WCs₂SCl₅ [I4mm] by r²SCAN+U+rVV10 -> unit cell volume (Z = 2) 528.3 Å³
V₅Ta₄ [I4/mmm] by DFT-HSE06 -> unit cell volume (18 atoms) 276.8 Å³
NiAgCo₆ [P-6m2] by DFT-PBEsol -> unit cell volume 89.55 Å³, number of formula units Z 1, volume per atom 11.19 Å³
PtPd₃Zr₃As₄ [Cm] by PET-MAD-S 1.6 (machine-learned potential) -> unit cell volume (Z = 2) 439.3 Å³